First-principles data

Crystal	Space group	System	Theory	Remark	Result
MgMnRhCu	I-4m2	-	r2SCAN	-	nearest neighbours (Mg–Cu) 2.65 Å; nearest neighbours (Mg–Rh) 2.65 Å; nearest neighbours (Mn–Rh) 2.65 Å
PSbSe3	Pnma, #62	-	r2SCAN+rVV10 shifted to the HSE06 gap	-	theoretical onset above band gap 0.34 eV; onset of direct absorption at 10 per μm 1.47 eV; direct absorption at 589 nm 48 per μm; efficiency of an ideal solar cell 0.5 μm thick by direct absorption 18.5 %
MgS	P6_3mc, #186	-	r2SCAN	-	electrons per atom (filled shells, S 3p) 5.5; band centre from the valence band top (filled shells, S 3p) -1.27 eV
Cr3Ge2Sn	P6/mmm, #191	-	SevenNet-l3i5 (machine-learned potential)	without LO-TO splitting	top optical phonon 316 cm⁻¹
EuZnSb2	P4/nmm	-	r2SCAN+rVV10	-	states at Fermi level with spin-orbit coupling 0.43 per eV per atom
Ca4RhAu	C2/c	-	r2SCAN	-	bulk modulus 35 GPa
B4Mo3O12Pm	R32, #155	-	r2SCAN+U	-	mean electron mass 13.00 electron masses
CaCu2F9Rb3	P-3m1, #164	-	HSE06	-	theoretical band gap 3.42 eV
La4IrPtI2	P2/m	-	r2SCAN+rVV10	-	plasma frequency 2.48 eV; rms Fermi velocity 3.55 ×10⁵ m/s; resistivity times mean free path 29.8 ×10⁻¹⁶ Ω m²; lowest plasma frequency 1.20 eV; highest plasma frequency 3.12 eV; resistivity times mean free path along best axis 18.8 ×10⁻¹⁶ Ω m²
K2P2S6	Immm	-	r2SCAN+rVV10	-	electrons per atom (filled shells, K 3p) 6.0; band centre from the valence band top (filled shells, K 3p) -12.97 eV; electrons per atom (filled shells, P 3p) 2.9; electrons per atom (filled shells, S 3p) 4.6; band centre from the valence band top (filled shells, S 3p) -2.33 eV
MgRhF6	R-3	F migration by the vacancy mechanism, charge: -1, path: the easiest	HSE06 on a learned potential's paths	-	migration barrier 0.66 eV
Na2Te4UY	P2/m, #10	-	r2SCAN+rVV10	-	energy above hull 4 meV/atom; cohesive energy 4.19 eV/atom; density 5.72 g/cm³
HfPt2S3Se3	P3m1, #156	-	SCAN+rVV10	-	energy of formation -0.85 eV per atom
I-4 Ni3P(110) on I41/amd Sn(110)	-	-	r2SCAN+rVV10	-	work of separation 1.96 J/m²; shortest distance across 2.43 Å; contact potential 0.32 eV
Bi2CrInO6	P2_1/c, #14	-	r2SCAN+U and HSE06	-	static permittivity 76.0
Y2HfO5	Pnma	-	r2SCAN	-	energy above hull 33 meV/atom; cohesive energy 7.44 eV/atom; density 6.61 g/cm³; formation energy with spin-orbit coupling -3.841 eV/atom
AsLuO4	I4_1/amd, #141	-	a calculation of effective masses (r2SCAN on HSE06's structure, without spin-orbit coupling)	-	holes' distance to the next band at their edge 0.24 eV
CdMg2Se2Te4Zn3	C2, #5	-	MVS	-	hole mass (harmonic mean over directions) 0.423 m_e
Fe14Ta9W3	R3m, #160	-	r2SCAN	-	bulk modulus 205 GPa
Cr2Ge3Mn3O12 garnet	-	-	r2SCAN+U and HSE06	-	highest polar longitudinal frequency 824 cm-1
H4In3O4Tl	P1, #1	-	HSE06+D3(BJ)	-	volume 14.9 Å³ per atom
Li2PmCoH8	P-3m1	-	r2SCAN	-	energy of formation -0.47 eV per atom
Cr3Pt12Ta	P4/mmm, #123	-	r2SCAN	-	states at Fermi level with spin-orbit coupling 1.02 per eV per atom; cohesive energy with spin-orbit coupling 5.42 eV/atom
SrNi2(PO4)2·2H2O	C2/m	(001) surface, ending in half a plane of Ni over OH	r2SCAN+U	-	outer atoms move out from slab middle (Ni) -1.51 Å
Cl4STl6	P4/mnc, #128	-	r2SCAN+rVV10	-	volume 28.8 Å³ per atom
SSc2	P4/nmm, #129	-	LDA	-	density of states within about 0.2 eV of the Fermi level 0.836 states/eV per atom
NiSe5Y6	C2/m, #12	-	r2SCAN	-	colour CIELAB (L*) 57; colour CIELAB (a*) 2; colour CIELAB (b*) 2; colour CIELAB (C*) 3
Ba3CaIr2O9	P-3m1	(0001) surface, ending in half a plane of Ca over Ba	r2SCAN	-	work function 1.89 eV
Al2As3B3Sb2	Imm2, #44	under an applied pressure of 4 GPa	r2SCAN	-	longest distance from Al to its first shell of neighbours 2.547 Å; change in volume -4.032 %
AsC2InV4	P-6m2, #187	-	LDA	-	density of states within about 0.2 eV of the Fermi level 0.649 states/eV per atom
Cu3Au(100) on top of Nb(100)	-	-	r2SCAN+rVV10	-	work of separation 3.61 J/m²; shortest distance across 2.55 Å; contact potential 0.99 eV
Th(NO3)2(OH)2·2H2O	C2/c, #15	-	r2SCAN+rVV10	-	mean on site force constant (Th) 314 N/m; mean on site force constant (N) 953 N/m; mean on site force constant (H) 270 N/m; mean on site force constant (O) 423 N/m